DFT results

- WS2 (P63/mmc), Co migration by the interstitial mechanism, bulk 2H, charge +1, unpaired electrons: 2: DFT-HSE06 migration energy for two-dimensional diffusion in the (0 0 1) plane 0.54 eV
- zinc-blende ZnS, Ti_i migration, singly positive, unpaired electrons: 3: DFT-HSE06 (remark: If the spin changes on the way, to 1 unpaired electrons, the barrier in r2SCAN could be as low as 1.22 eV; If the spin changes on the way, to 1 unpaired electrons, the barrier in HSE06 could be as low as 1.34 eV) 3D migration barrier 1.52 eV
- BN (F-43m), Si migration by the interstitial mechanism, zinc-blende, charge 0: DFT-HSE06 (remark: At the highest saddle the closed shell isn't the lowest electronic state) 3D migration barrier 5.92 eV
- zinc-blende BAs, V_As-mediated S_As diffusion, net charge 0: DFT-HSE06 (remark: In r2SCAN the search met a form with two or more host atoms on other elements' sites, 4.0 eV under the path's top; The program warned of excitonic_instability at the lowest form or on the highest hop, so an electronic state may not be the lowest; At the highest saddle the closed shell isn't the lowest electronic state) 3D migration barrier 6.49 eV